Simulation summary

vdW-DF-cx run on KTlSn₂Br₆ (R3) (remark: doubtful: it relaxed to a cell whose proportions differ from the given one's by over 8%) finished: conduction-band effective mass = 1.02 m_0
r2SCAN run on Y₁₂Cu₆Ga (Im-3) finished: Ga 4p electron count per atom (filled states) = 2.8, mean energy of the filled gallium 4p states measured from the Fermi level = -1.55 eV
r²SCAN+U shifted to the HSE06 gap run on Y₂CoCrO₆ (P2₁/c) finished: direct optical absorption onset E_onset at 1 μm⁻¹ = 3.53 eV, calculated E_onset − Eg = 0.27 eV, direct optical absorption onset E_onset at 10 μm⁻¹ = 3.73 eV, direct-transition absorption coefficient α(589 nm) = 0.00 per μm, ideal solar cell efficiency for a 0.5 μm thick absorber with direct absorption only = 1.2 %
r²SCAN+U shifted to the HSE06 gap run on La₂CoPtO₆ (R-3) finished: refractive index at 589 nm (E ⊥ c) = 2.48, real part of the refractive index for E ∥ c at 589 nm = 2.40
r²SCAN+U+rVV10 run on Tl5CrBr8 (Cmmm) finished: mh* (∥ a) = 0.87 m_0, effective mass of holes in the b direction = 1.1 m_0, hole mass parallel to the c-axis = 2.7 m_0
r2SCAN run on MgPtAu (Cm) (remark: metallic, and in good metals electrons carry most of the heat) finished: ratio of bulk modulus to shear modulus = 2.58, longitudinal sound velocity = 3.98 km/s, transverse speed of sound = 2.01 km/s, Debye-averaged speed of sound = 2.25 km/s, TD = 265 K, amorphous limit of the lattice thermal conductivity = 0.69 W/(m·K)
HSE06 with spin-orbit coupling where it matters, at 300 K run on BeCdSn₂P₄ (I-4) finished: m*_DOS,h (HSE06) = 0.47 m_0
HISS run on CrRu3 (Imm2), (100) surface, 5.3 Å film finished: N(E) within ~0.2 eV of EF = 0.797 states/eV per atom
LDA run on Ti₂WNi (P4/mmm) finished: ΔHf = -0.24 eV/atom
r2SCAN run on Ti₃O₄ (I4/mmm) finished: volume = 9.9 Å3/atom
r²SCAN+SOC run on TiTaMoIr (F-43m), (110) facet, 8.9 Å thick film finished: surface energy = 2.92 J m-2
r²SCAN with HSE06 band edges run on ternary skutterudite Rh₂Ge₃Se₃, Se-site S (SSe), 18f (0.02, 0.19, 0.33), growth conditions giving the lowest defect formation energy finished: defect formation energy at mid-gap = 0.12 eV
HSE06 + spin-orbit coupling run on K(HF)(H₂PO₄) (P2₁/c), n-type carriers finished: Seebeck coefficient (1e+18 cm⁻³ doping, 300 K) = -412 μV K⁻¹, Seebeck coefficient (1e+19 cm⁻³ doping, 300 K) = -218 μV K⁻¹, Seebeck coefficient (1e+20 cm⁻³ doping, 300 K) = -71 μV K⁻¹
r2SCAN run on Ba₂CaTeO₆ (Fm-3m) finished: electron effective mass mn* (density of states) = 0.49 m_0, effective density of states in the conduction band at 300 K = 8.6e+18 per cm³, energy separation between the two lowest conduction bands = 1.16 eV, effective mass (holes) = 2.5 m_0, mh* (DOS) = 7.9 m_0, effective density of states in the valence band at 300 K = 5.5e+20 per cm³
r2SCAN run on Li4Be3(AsO4)3Cl (P-43n), at 600 K finished: median mean free path of heat-carrying phonons = 57 nm, median heat-carrier speed = 3.3 km/s, κ-weighted median phonon relaxation time = 16 ps
r2SCAN run on La₃Ru₂Cu₂Ge₄ (Immm) finished: magnitude of CQ(Cu) = 33.0 MHz, highest pure quadrupole resonance frequency of copper = 16.8 MHz